{"formula": "ScTi4N6 (scandium titanium nitride)", "sg": "No. 63", "case": "wavelength: 5000, thickness: 10", "xc": "r²SCAN, from the optical spectrum", "Drude plasma frequency [eV]": 2.55}
{"formula": "intermetallic La2Pd5Ga3", "sg": "No. 72", "xc": "r²SCAN, from the optical spectrum", "Drude plasma frequency [eV]": 3.13}